Simulation summary

[r2SCAN] monoclinic Cu3In3O8 in P21/c, #14: one-dimensional rms displacement of Cu atoms at 298 K = 0.074 Å, one-dimensional rms displacement of In atoms at 298 K = 0.068 Å, one-dimensional rms displacement of O atoms at 298 K = 0.078 Å
[r2SCAN] stannite Cu2ZnSiS4: one-dimensional rms displacement of Cu atoms at 298 K = 0.117 Å, one-dimensional rms displacement of Zn atoms at 298 K = 0.105 Å, one-dimensional rms displacement of Si atoms at 298 K = 0.081 Å, one-dimensional rms displacement of S atoms at 298 K = 0.088 Å
[r2SCAN+rVV10] NaBaP in P-62m: one-dimensional rms displacement of Na atoms at 298 K = 0.134 Å, one-dimensional rms displacement of Ba atoms at 298 K = 0.108 Å, one-dimensional rms displacement of P atoms at 298 K = 0.104 Å
[r2SCAN] tetragonal PbZr3O8 in I-42m, #121: one-dimensional rms displacement of Pb atoms at 298 K = 0.077 Å, one-dimensional rms displacement of Zr atoms at 298 K = 0.069 Å, one-dimensional rms displacement of O atoms at 298 K = 0.092 Å